C26H18Br4CuN4O2 in P-1 was studied in r²SCAN+rVV10, where its cell volume (Z = 1) equals 621.5 Å³. Within PBEsol, Ir5Pt in P4/mmm is found to have a volume of the unit cell of 85.30 Å³ and a number of atoms in the cell of 6. Within r2SCAN, ordered CaHg1.5Cd0.5O3 in C2/m, #12 is found to have a unit cell volume (24 atoms) of 406.8 Å³. Within PET-OMAD-S (machine-learned potential), ordered Na0.5Li0.5CoO2 in Pmm2, #25 is found to have a unit cell volume (8 atoms) of 75.96 Å³ and a volume per atom of 9.495 Å³. AgSb in P21/m was studied in PBEsol, where its conventional cell volume (Z = 2) equals 86.16 Å³. Within r2SCAN, HfCu4Zn in F-43m, #216 is found to have a cell volume V of 320.9 Å³ and a number of formula units Z of 4. Within r2SCAN, VMo2Re in Immm, #71 is found to have a conventional cell volume (8 atoms) of 117.9 Å³. Within r²SCAN+rVV10, KEuBr3 in Cmcm, #63 is found to have a unit cell volume (20 atoms) of 674.8 Å³. TaVGe in Imma was studied in r²SCAN+SOC, where its unit cell volume equals 179.8 Å³ and its number of atoms in the cell equals 12. Within PET-OMat-S (machine-learned potential), Co2SbPO6 in Cmcm, #63 (remark: not the ground state) is found to have a conventional cell volume of 507.7 Å³ and a number of formula units Z of 4. Within r2SCAN, RaPbSi in Pmn21, #31 is found to have a conventional cell volume of 886.3 Å³, a number of atoms in the cell of 24 and a volume per atom of 36.93 Å³. Pd2AuAg2In2 in C2/m, #12 was studied in PBEsol, where its volume of the unit cell equals 241.6 Å³ and its number of formula units Z equals 2.